DFT results

## CSi7 (P-43m)
HSE06 results
calculated least direct gap: 0.56 eV
density: 2.52 g/cm³
energy above competing phases: 265 meV/atom